Calculated properties

PdSrSi2 [Cmcm] | DFT (r2SCAN) | bulk modulus B_0 85 GPa